DFT-r2SCAN predicts that KLiYF₅ in P2₁/c has a bulk modulus divided by modulus of rigidity of 2.00, a longitudinal speed of sound of 5.13 km/s, a sound velocity vT (shear mode) of 2.81 km/s, a Debye velocity of 3.13 km/s, a ΘD of 392 K and a glass limit of κ_lat of 1.1 W/mK. DFT-r2SCAN predicts that Ca3Ni4Zn2 in C2/m (remark: metallic, and in good metals electrons carry most of the heat) has a bulk modulus divided by modulus of rigidity of 2.29, a longitudinal speed of sound of 4.79 km/s, a sound velocity vT (shear mode) of 2.52 km/s, a Debye velocity of 2.81 km/s, a ΘD of 318 K and a glass limit of κ_lat of 0.79 W/mK. DFT-r2SCAN predicts that AgTi₃Se₆ in R3̄ (remark: metallic, and in good metals electrons carry most of the heat) has a bulk modulus divided by modulus of rigidity of 1.86, a longitudinal speed of sound of 3.79 km/s, a sound velocity vT (shear mode) of 2.12 km/s, a Debye velocity of 2.36 km/s, a ΘD of 249 K and a glass limit of κ_lat of 0.56 W/mK. DFT-r2SCAN gives Ti₄Fe₃Ni in Pmmm (remark: metallic, and in good metals electrons carry most of the heat) a bulk modulus divided by modulus of rigidity of 1.71, a longitudinal speed of sound of 5.92 km/s, a sound velocity vT (shear mode) of 3.39 km/s, a Debye velocity of 3.77 km/s, a ΘD of 474 K and a glass limit of κ_lat of 1.3 W/mK. DFT-r2SCAN gives Pt₅P₂ in C2/c (remark: metallic, and in good metals electrons carry most of the heat) a bulk modulus divided by modulus of rigidity of 3.33, a longitudinal speed of sound of 4.36 km/s, a sound velocity vT (shear mode) of 2.02 km/s, a Debye velocity of 2.27 km/s, a ΘD of 272 K and a glass limit of κ_lat of 0.75 W/mK. DFT-r2SCAN gives CsMoO₂(NO₃)₃ in C2 a bulk modulus divided by modulus of rigidity of 2.01, a longitudinal speed of sound of 2.54 km/s, a sound velocity vT (shear mode) of 1.39 km/s, a Debye velocity of 1.55 km/s, a ΘD of 185 K and a glass limit of κ_lat of 0.47 W/mK. r2SCAN+rVV10 predicts that La8GeSe7 in Fm-3m (remark: metallic, and in good metals electrons carry most of the heat) has a bulk modulus divided by modulus of rigidity of 1.90, a longitudinal speed of sound of 4.44 km/s, a sound velocity vT (shear mode) of 2.47 km/s, a Debye velocity of 2.75 km/s, a ΘD of 268 K and a glass limit of κ_lat of 0.56 W/mK. r2SCAN+U predicts that Ca2VWO6 in P21/c has a bulk modulus divided by modulus of rigidity of 1.81, a longitudinal speed of sound of 6.84 km/s, a sound velocity vT (shear mode) of 3.86 km/s, a Debye velocity of 4.29 km/s, a ΘD of 564 K and a glass limit of κ_lat of 1.6 W/mK. DFT-r2SCAN gives CdBeSe₂ in I4̄2d a bulk modulus divided by modulus of rigidity of 2.15, a longitudinal speed of sound of 4.45 km/s, a sound velocity vT (shear mode) of 2.39 km/s, a Debye velocity of 2.66 km/s, a ΘD of 282 K and a glass limit of κ_lat of 0.65 W/mK. r2SCAN+rVV10 predicts that SrS₂O₆ in R3 has a bulk modulus divided by modulus of rigidity of 2.44, a longitudinal speed of sound of 2.58 km/s, a sound velocity vT (shear mode) of 1.33 km/s, a Debye velocity of 1.49 km/s, a ΘD of 168 K and a glass limit of κ_lat of 0.42 W/mK. DFT-r2SCAN predicts that Sc8O3N5 in R-3m (remark: metallic, and in good metals electrons carry most of the heat) has a bulk modulus divided by modulus of rigidity of 1.34, a longitudinal speed of sound of 9.61 km/s, a sound velocity vT (shear mode) of 5.88 km/s, a Debye velocity of 6.49 km/s, a ΘD of 864 K and a glass limit of κ_lat of 2.4 W/mK. DFT-r2SCAN predicts that CuAuAl in I4mm (remark: metallic, and in good metals electrons carry most of the heat) has a bulk modulus divided by modulus of rigidity of 3.70, a longitudinal speed of sound of 4.27 km/s, a sound velocity vT (shear mode) of 1.90 km/s, a Debye velocity of 2.15 km/s, a ΘD of 263 K and a glass limit of κ_lat of 0.76 W/mK. DFT-r2SCAN predicts that Ti₅Ta₅Nb₂ in P1̄ (remark: metallic, and in good metals electrons carry most of the heat) has a bulk modulus divided by modulus of rigidity of 3.57, a longitudinal speed of sound of 4.49 km/s, a sound velocity vT (shear mode) of 2.03 km/s, a Debye velocity of 2.29 km/s, a ΘD of 261 K and a glass limit of κ_lat of 0.70 W/mK. DFT-r2SCAN gives La₂Ti₂O₇ in C2/m a bulk modulus divided by modulus of rigidity of 3.62, a longitudinal speed of sound of 5.34 km/s, a sound velocity vT (shear mode) of 2.40 km/s, a Debye velocity of 2.71 km/s, a ΘD of 317 K and a glass limit of κ_lat of 0.87 W/mK. DFT-r2SCAN predicts that Ti₅Bi in Cmmm (remark: metallic, and in good metals electrons carry most of the heat) has a bulk modulus divided by modulus of rigidity of 2.25, a longitudinal speed of sound of 4.91 km/s, a sound velocity vT (shear mode) of 2.59 km/s, a Debye velocity of 2.90 km/s, a ΘD of 326 K and a glass limit of κ_lat of 0.80 W/mK. DFT-r2SCAN predicts that Ti₂Pd₄Au₃ in C2/m (remark: metallic, and in good metals electrons carry most of the heat) has a bulk modulus divided by modulus of rigidity of 2.96, a longitudinal speed of sound of 4.48 km/s, a sound velocity vT (shear mode) of 2.16 km/s, a Debye velocity of 2.43 km/s, a ΘD of 289 K and a glass limit of κ_lat of 0.78 W/mK. r2SCAN+rVV10 predicts that C₂₆H₂₀B₂Cl₂N₄O₄ in P1̄ has a bulk modulus divided by modulus of rigidity of 2.56, a longitudinal speed of sound of 3.68 km/s, a sound velocity vT (shear mode) of 1.86 km/s, a Debye velocity of 2.09 km/s, a ΘD of 288 K and a glass limit of κ_lat of 0.88 W/mK. DFT-r2SCAN gives 4H-Ge in P6₃/mmc a bulk modulus divided by modulus of rigidity of 1.29, a longitudinal speed of sound of 5.24 km/s, a sound velocity vT (shear mode) of 3.23 km/s, a Debye velocity of 3.57 km/s, a ΘD of 374 K and a glass limit of κ_lat of 0.81 W/mK. Measurements on Ge (Fd-3m) find a longitudinal speed of sound of 5.41 km/s and a transverse speed of sound of 3.1 km/s (293 K). Measurements on Ge (diamond, Fd-3m) find a Debye temperature of 370 K. DFT-r2SCAN gives LaNi4B4 in P42/n (remark: metallic, and in good metals electrons carry most of the heat) a bulk modulus divided by modulus of rigidity of 2.43, a longitudinal speed of sound of 6.50 km/s, a sound velocity vT (shear mode) of 3.35 km/s, a Debye velocity of 3.75 km/s, a ΘD of 503 K and a glass limit of κ_lat of 1.5 W/mK. r2SCAN+U predicts that ZnMnO₂ in Pna2₁ has a bulk modulus divided by modulus of rigidity of 4.18, a longitudinal speed of sound of 5.92 km/s, a sound velocity vT (shear mode) of 2.52 km/s, a Debye velocity of 2.85 km/s, a ΘD of 365 K and a glass limit of κ_lat of 1.1 W/mK. DFT-r2SCAN predicts that Dy₁₁In₆Si₄ in I4/mmm (remark: metallic, and in good metals electrons carry most of the heat) has a bulk modulus divided by modulus of rigidity of 1.60, a longitudinal speed of sound of 4.02 km/s, a sound velocity vT (shear mode) of 2.35 km/s, a Debye velocity of 2.60 km/s, a ΘD of 265 K and a glass limit of κ_lat of 0.56 W/mK. DFT-r2SCAN predicts that B2 ZrPt (remark: metallic, and in good metals electrons carry most of the heat) has a bulk modulus divided by modulus of rigidity of 10.1, a longitudinal speed of sound of 3.98 km/s, a sound velocity vT (shear mode) of 1.18 km/s, a Debye velocity of 1.34 km/s, a ΘD of 151 K and a glass limit of κ_lat of 0.50 W/mK. DFT-r2SCAN gives MnCu5 in C2/m (remark: metallic, and in good metals electrons carry most of the heat) a bulk modulus divided by modulus of rigidity of 2.58, a longitudinal speed of sound of 5.05 km/s, a sound velocity vT (shear mode) of 2.55 km/s, a Debye velocity of 2.86 km/s, a ΘD of 372 K and a glass limit of κ_lat of 1.1 W/mK. DFT-r2SCAN gives Sc3Ti in P63/mmc (remark: metallic, and in good metals electrons carry most of the heat) a bulk modulus divided by modulus of rigidity of 1.95, a longitudinal speed of sound of 5.62 km/s, a sound velocity vT (shear mode) of 3.10 km/s, a Debye velocity of 3.45 km/s, a ΘD of 362 K and a glass limit of κ_lat of 0.81 W/mK.